Simulation summary

When the Zn5Zr4Ca (110) surface (space group No. 123) (slab thickness = 9.5 Å) is calculated with r2SCAN+SOC (remark: doubtful: it includes the strain energy of another functional's geometry), the specific surface energy is 1.47 J/m^2.
We ran r2SCAN on the (100) surface of In8SnO8 (space group Fm-3m) and found that its specific surface energy is 0.46 J/m^2.
When the α-triphosphorus pentanitride (100) surface (space group No. 15) (top layer PN2, then PN, PN2 and N) is calculated with r2SCAN, the specific surface energy is 0.91 J/m^2.
We ran HSE06 on the In5YLa4 (110) surface (space group No. 123) (slab thickness = 5.4 Å) (remark: doubtful: it includes the strain energy of another functional's geometry) and found that its specific surface energy is 0.82 J/m^2.
When the GaLiSi2O6 (001) surface (space group No. 15) (slab thickness = 5.0 Å) is calculated with PBEsol, the specific surface energy is 1.35 J/m^2.
When the (130) surface of KBi2CuS4 (space group Cmc21) is calculated with r2SCAN, the specific surface energy is 0.25 J/m^2.
When the (001) surface of TaNbGeSi3 (space group P4mm) is calculated with PBEsol, the specific surface energy is 1.66 J/m^2.
When the Na2Nb2P6O21 (0001) surface (space group No. 176) (top layer half a plane of Na, then Nb) is calculated with r2SCAN, the specific surface energy is 1.11 J/m^2.